Rb2CdO2 (rubidium cadmium oxide) (I4/mmm) by PET-OMat-S (machine-learned potential) → bulk modulus K 23 GPa